When MnHfO$_{3}$ (R$\bar{3}$) is calculated with PBE+U, the magnetic moment is 0.00 μB/formula unit.
We ran r2SCAN on Sr$_{2}$Au$_{2}$O$_{5}$ (P4$_{2}$/m) and found that its magnetic moment is 0.00 μB/formula unit.
We ran HSE06 on MnCo$_{2}$PtNi$_{4}$ (P4/mmm) (remark: another spin order may be lower) and found that its magnetic moment is 11.40 μB/formula unit.
We ran r2SCAN on KW$_{2}$O$_{6}$ (P4/m) (remark: the magnetic order is undecided) and found that its magnetic moment is 0.20 μB/formula unit.
We ran r2SCAN+U on NiGeTeO$_{6}$ (P4$_{2}$nm) and found that its magnetic moment is 0.00 μB/formula unit.
We ran r2SCAN on Ba2Mn2O5 (Ama2) and found that its magnetic moment is 0.00 μB/formula unit.
We ran r2SCAN on TaTeCl3 (P2/c) and found that its magnetic moment is 0.00 μB/formula unit.
When Fe$_{4}$CoPt$_{2}$Ni (R3m) is calculated with LDA (remark: another spin order may be lower), the magnetic moment is 13.82 μB/formula unit.
When SrTl$_{2}$In (P4/mmm) is calculated with r2SCAN, the magnetic moment is 0.00 μB/formula unit.
When Sr$_{2}$YS$_{3}$ (P$\bar{3}$m1) is calculated with r2SCAN+rVV10, the magnetic moment is 0.00 μB/formula unit.
We ran r2SCAN+rVV10 on InGaF$_{4}$ (P4/mbm) and found that its magnetic moment is 0.00 μB/formula unit.
We ran r2SCAN on Hf$_{3}$ZrC$_{3}$N (Pm$\bar{3}$m) and found that its magnetic moment is 0.00 μB/formula unit.